1. ordered AlSb0.5As0.5 [No. 115]: G0W0@HSE06 smallest direct quasiparticle gap from G0W0 on top of HSE06 1.73 eV, G0W0 offset of the lowest direct gap above the band gap (HSE06 starting point) 0.00 eV
2. AgCd2GaTe2S2 [No. 8], start: HSE06: G0W0@HSE06 smallest direct quasiparticle gap from G0W0 on top of HSE06 0.98 eV, G0W0 offset of the lowest direct gap above the band gap (HSE06 starting point) 0.00 eV